Simulation summary

Calculations on Cs2SiH6 (space group Fm-3m) with HSE06 yield a calculated min. direct gap of 3.774 eV.
Calculations on GeTiO4 (space group Cc) (+2% biaxial strain in the (100) plane, other dimensions held) with PBEsol yield a calculated min. direct gap of 4.388 eV.
Calculations on NaPbLaBr₆ (space group P3) with HSE03 yield a calculated min. direct gap of 4.387 eV.
With HSE06, we obtain for KTl₂TaSe₄ (space group I4̄2m) (on the lattice of RbTl2TaSe4) a calculated min. direct gap of 2.912 eV and an orientationally averaged effective hole mass (harmonic average) of 0.529 m₀.
Calculations on Rb₂Li₂SeTe (space group P4mm) (on the lattice of K2Li2SeTe) with HSE06 yield a calculated min. direct gap of 3.433 eV.
With evGW0@r2SCAN, we obtain for Rb₃K₂AuSb₂ (space group R3̄m) a calculated min. direct gap of 2.230 eV.
Calculations on ScBi₂SbTe₆ (space group Pm) with MGGAC yield a calculated min. direct gap of 1.308 eV.
With r2SCAN50, we obtain for Ba₂ZnO₃ (space group Pnma) a calculated min. direct gap of 7.350 eV.